DFT (r2SCAN) predicts that VPd3Au2 (Cmmm, no. 65) has a V spin moment magnitude (with SOC) of 1.76 Bohr magnetons.
r2SCAN+U gives Fr2VOF4·H2O (C2/c, no. 15) a V spin moment magnitude (with SOC) of 0.74 Bohr magnetons and a total spin magnetic moment with spin-orbit coupling of 1.00 μB per formula unit.
DFT (r2SCAN) predicts that NaCuTiTeSe2 (P2_1/m, no. 11) has a Ti spin moment magnitude (with SOC) of 0.20 Bohr magnetons.
DFT (r2SCAN) predicts that NpCoBeP2 (I-4m2, no. 119) has a Np spin moment magnitude (with SOC) of 3.25 Bohr magnetons and a total spin magnetic moment with spin-orbit coupling of 3.40 μB per formula unit.
r2SCAN+U gives Rb2GaPuCl6 (P2_1/c, no. 14) a Pu spin moment magnitude (with SOC) of 4.55 Bohr magnetons and a total spin magnetic moment with spin-orbit coupling of 4.85 μB per formula unit.
r2SCAN+U predicts that RbTlNpF6 (P-31c, no. 163) has a Np spin moment magnitude (with SOC) of 2.45 Bohr magnetons and a total spin magnetic moment with spin-orbit coupling of 2.87 μB per formula unit.
r2SCAN+U predicts that CrTa2O6 (C2/m) has a Cr spin moment magnitude (with SOC) of 3.12 Bohr magnetons.
DFT (r2SCAN) gives FrNaHgF6 (P312, no. 149) a Hg spin moment magnitude (with SOC) of 0.57 Bohr magnetons and a F spin moment magnitude (with SOC) of 0.23 Bohr magnetons.
DFT (r2SCAN) gives Fe4NiIr2 (C2/c, no. 15) a Fe spin moment magnitude (with SOC) of 2.98 Bohr magnetons, a Ni spin moment magnitude (with SOC) of 0.88 Bohr magnetons and an Ir spin moment magnitude (with SOC) of 0.14 Bohr magnetons.
DFT (r2SCAN) predicts that CaPaWO6 (P-31c, no. 163) has a Pa spin moment magnitude (with SOC) of 0.14 Bohr magnetons, a W spin moment magnitude (with SOC) of 0.34 Bohr magnetons and a total spin magnetic moment with spin-orbit coupling of 0.93 μB per formula unit.
r2SCAN+U predicts that Rb2PuF5 (Pnma, no. 62) has a Pu spin moment magnitude (with SOC) of 4.24 Bohr magnetons.
DFT (r2SCAN) predicts that BaCuUS4 (P2_1/m, no. 11) has a U spin moment magnitude (with SOC) of 1.76 Bohr magnetons.
DFT (r2SCAN) gives SrFe4Sb12 (Im-3, no. 204) a Fe spin moment magnitude (with SOC) of 1.47 Bohr magnetons.
DFT (r2SCAN) gives YAm4N5 (I4/m, no. 87) an Am spin moment magnitude (with SOC) of 5.33 Bohr magnetons, a N spin moment magnitude (with SOC) of 0.27 Bohr magnetons and a total spin magnetic moment with spin-orbit coupling of 23.33 μB per formula unit.
DFT (r2SCAN) gives Tl3CrNp2S6 (C2/m, no. 12) a Cr spin moment magnitude (with SOC) of 3.08 Bohr magnetons and a Np spin moment magnitude (with SOC) of 3.37 Bohr magnetons.
r2SCAN+U predicts that RbPuF5 (P-1, no. 2) has a Pu spin moment magnitude (with SOC) of 3.36 Bohr magnetons and a total spin magnetic moment with spin-orbit coupling of 3.86 μB per formula unit.
r2SCAN+rVV10 predicts that TaNbS4 (P-6m2) has a Ta spin moment magnitude (with SOC) of 0.29 Bohr magnetons, a Nb spin moment magnitude (with SOC) of 0.44 Bohr magnetons and a total spin magnetic moment with spin-orbit coupling of 1.46 μB per formula unit.
r2SCAN+rVV10 predicts that MnPt2Te6 (C2/m, no. 12) has a Mn spin moment magnitude (with SOC) of 3.72 Bohr magnetons and a total spin magnetic moment with spin-orbit coupling of 3.44 μB per formula unit.
DFT (r2SCAN) gives rubidium hexafluoroiridate(V) (P-1, no. 2) an Ir spin moment magnitude (with SOC) of 0.79 Bohr magnetons.
DFT (r2SCAN) predicts that Ti4InSb (C2/m, no. 12) has a Ti spin moment magnitude (with SOC) of 0.56 Bohr magnetons.
r2SCAN+rVV10 gives Al2AmTe4 (P4/nbm, no. 125) an Am spin moment magnitude (with SOC) of 6.59 Bohr magnetons and a total spin magnetic moment with spin-orbit coupling of 6.86 μB per formula unit.
r2SCAN+U gives Pb2CoTeO6 (P-1, no. 2) a Co spin moment magnitude (with SOC) of 2.62 Bohr magnetons.
r2SCAN+U gives Tl3WF7 (R3m, no. 160) a W spin moment magnitude (with SOC) of 0.95 Bohr magnetons and a total spin magnetic moment with spin-orbit coupling of 1.96 μB per formula unit.
DFT (r2SCAN) predicts that Mn6Rh5Pt (Cmmm, no. 65) has a Mn spin moment magnitude (with SOC) of 3.91 Bohr magnetons and a Pt spin moment magnitude (with SOC) of 0.42 Bohr magnetons.
DFT (r2SCAN) gives LiCmCl4 (I41/a) an abs(ms) on Cm (SOC) of 6.58 Bohr magnetons and a total spin magnetic moment with spin-orbit coupling of 6.84 μB per formula unit.
r2SCAN+rVV10 gives Tl3Ac2PuS6 (C2/m, no. 12) a Pu spin moment magnitude (with SOC) of 4.55 Bohr magnetons.
r2SCAN+U+rVV10 predicts that K2MoI4Cl2 (C2/m, no. 12) has a Mo spin moment magnitude (with SOC) of 1.56 Bohr magnetons and a total spin magnetic moment with spin-orbit coupling of 2.02 μB per formula unit.
DFT (r2SCAN) predicts that Ac2RuO5 (I4/m, no. 87) has a Ru spin moment magnitude (with SOC) of 0.89 Bohr magnetons.
r2SCAN+U predicts that BiCrF6 (R-3) has a Cr spin moment magnitude (with SOC) of 2.41 Bohr magnetons and a total spin magnetic moment with spin-orbit coupling of 3.00 μB per formula unit.
DFT (r2SCAN) predicts that Ni13Pt2 (P-1, no. 2) has a Pt spin moment magnitude (with SOC) of 0.35 Bohr magnetons and a total spin magnetic moment with spin-orbit coupling of 10.36 μB per formula unit.
DFT (r2SCAN) predicts that AgPdSn2F11 (C2/m, no. 12) has a Pd spin moment magnitude (with SOC) of 1.44 Bohr magnetons.
r2SCAN+rVV10 predicts that Cu2PtF6 (C2/c, no. 15) has a Cu spin moment magnitude (with SOC) of 0.62 Bohr magnetons and a total spin magnetic moment with spin-orbit coupling of 0.00 μB per formula unit.